DFT results

formula & symmetry & functional & formation energy from the elements [eV/atom] & observed \\
\hline
Kurrol's salt (NaPO3) & #14 & r²SCAN & -2.40 & NaPO3 (phase not stated): formation enthalpy = -1208 kJ/mol (298 K) \\